Calculated properties

PbNbNO2 (I4cm)
functional: PBEsol
remark: doubtful
electron effective mass: 0.60 mₑ

cupromolybdite (Mo$_2$Cu$_3$O$_9$), (001) surface plane, O termination above O and Mo
functional: r2SCAN
occupied surface-state level above the bulk VBM: 0.20 eV
azimuthally averaged tensile surface stress: 0.7 N/m

ZnAuAgSc (F$\bar{4}$3m)
functional: r2SCAN
shortest Ag–Zn bond length: 2.82 Å
shortest Sc–Ag bond length: 2.82 Å
shortest Sc–Au bond length: 2.82 Å

MgHgO2 (R-3m), at 4 GPa
functional: MACE-MPA-0 (machine-learned potential)
volume per atom: 13 Å3/atom

RuBaP (P4/nmm)
functional: r2SCAN
product of resistivity and electron mean free path along the c direction: 51.95 10⁻¹⁶ Ω m²

Y$_2$OS$_2$ (P2$_1$/c)
functional: r2SCAN
bulk-to-shear modulus ratio: 2.07
compressional wave velocity: 5.98 km/s
speed of sound (transverse waves): 3.24 km/s
v$_m$: 3.61 km/s
Debye temperature: 401 K
theoretical minimum κ$_L$: 0.96 W/m-K

Mo$_2$RbO$_2$F$_9$ (P2/c)
functional: r²SCAN+rVV10
energy above the convex hull: 0.0 meV per atom
cohesive energy of the solid: 4.68 eV atom⁻¹
theoretical density: 3.97 g/cm3

C$_5$H$_8$Te$_3$ (C2/c), under 6 GPa pressure
functional: PET-MAD-S 1.6+D3(BJ) (machine-learned potential)
volume per atom: 11 Å3/atom

film of BAs(111)B (F$\bar{4}$3m) on InVO$_4$(010) (Cmcm)
functional: r²SCAN+rVV10 with HSE06 band edges
valence-band offset (film minus the substrate): 3.32 eV
conduction-band offset (film minus the substrate): 0.431 eV

NiCoFeTa (Pmmm)
functional: r2SCAN
EFG V$_{zz}$ (Ta): 1.69 ×10²¹ V/m²
Ta quadrupolar asymmetry parameter η$_Q$: 0.50
magnitude of the Ta quadrupole coupling constant: 129 MHz
position of the highest-frequency peak in the tantalum NQR spectrum: 27.0 MHz
EFG V$_{zz}$ (Fe): 2.82 ×10²¹ V/m²
Fe quadrupolar asymmetry parameter η$_Q$: 0.13

scheelite-type potassium metaperiodate, holes in the valence band
functional: r²SCAN + spin-orbit coupling
remark: The holes are so heavy that they may hop rather than move in bands, which the calculation assumes
maximum S²σ/τ at 300 K: 11 ×10¹⁰ W/(m K² s)
maximum S²σ/τ at 600 K: 12 ×10¹⁰ W/(m K² s)
maximum S²σ/τ at 900 K: 13 ×10¹⁰ W/(m K² s)

AgLiTl$_2$Br$_2$Cl$_2$ (Pmm2), in the unit cell of Cs$_2$LiAgBr$_2$Cl$_2$
functional: HSE06
calculated E$_{gap}$: 3.1 eV

La3Ta2N5Se2 (I4/mmm)
functional: r2SCAN
remark: has imaginary modes; without LO-TO splitting
highest optical phonon frequency at Γ: 929 cm^-1

monoclinic Cu$_6$La
functional: r2SCAN
remark: metallic, and in good metals electrons carry most of the heat
bulk-to-shear modulus ratio: 3.52
compressional wave velocity: 4.19 km/s
speed of sound (transverse waves): 1.90 km/s
v$_m$: 2.14 km/s
Debye temperature: 260 K
theoretical minimum κ$_L$: 0.73 W/m-K

RuCa$_7$N$_6$ (Pbcn)
functional: r2SCAN
EFG V$_{zz}$ (Ru): -4.25 ×10²¹ V/m²
Ru quadrupolar asymmetry parameter η$_Q$: 0.74
magnitude of the Ru quadrupole coupling constant: 47.2 MHz
position of the highest-frequency peak in the ruthenium NQR spectrum: 13.0 MHz

AlCrAsO6 (P-31c)
functional: r²SCAN+U
net spin moment: 0.2 μB per atom